A sheet of HfSe2 (two layers, parallel, Se over Se) was studied in PBE+D3(BJ), where its interlayer binding energy Eb of the two sheets equals 0.276 J m⁻².
Within DFT (PBE), Be₂Zn in Fd-3m, cubic is found to have a magnetic moment of 0.00 μB/atom.